First-principles data

Calculations on hexagonal BaKSb (#194) with DFT-PBEsol yield a cell volume V (Z = 2) of 224.1 Å³. Calculations on hexagonal Sr4LiAsTe2Se (#194) with r2SCAN+rVV10 yield a unit cell volume (Z = 2) of 556.7 Å³. With DFT (r2SCAN), we obtain for tetragonal SnMnLi2Se4 (#82) a unit cell volume of 408.8 Å³, a number of formula units Z of 2 and a volume per atom of 25.55 Å³. With DFT (r2SCAN), we obtain for tetragonal PaK2CsF8 (#119) a unit cell volume (Z = 2) of 457.2 Å³. Calculations on tetragonal Zn2Mg9La (#141) with DFT (r2SCAN) yield a volume of the unit cell of 1073 Å³ and a number of formula units Z of 4. With DFT (r2SCAN), we obtain for tetragonal GaMnCu2S4 (#121) a conventional cell volume (16 atoms) of 301.8 Å³ and a volume per atom of 18.86 Å³. Calculations on rhombohedral AlNi6Mo4Si (#166) with DFT (r2SCAN) yield a conventional cell volume (hexagonal axes) of 439.2 Å³ and a number of atoms in the cell of 36. Calculations on orthorhombic Sn2TaTi3 (#65) with DFT (r2SCAN) yield a unit cell volume (12 atoms) of 219.5 Å³. With DFT-PBEsol, we obtain for monoclinic Al2Sc5N7 (#12) a volume of the unit cell (28 atoms) of 292.3 Å³. With r2SCAN+rVV10, we obtain for tetragonal Ru2LaGe2 (#139) a volume of the unit cell of 186.0 Å³, a number of atoms in the cell of 10 and a volume per atom of 18.60 Å³. With r2SCAN+U, we obtain for rhombohedral MnNi2GeO6 (#146) a volume of the unit cell (hexagonal axes) of 282.6 Å³, a number of atoms in the cell of 30 and a volume per atom of 9.420 Å³. With DFT-PBE, we obtain for monoclinic AlGa2InSb4 (#8) a volume of the unit cell (16 atoms) of 505.5 Å³.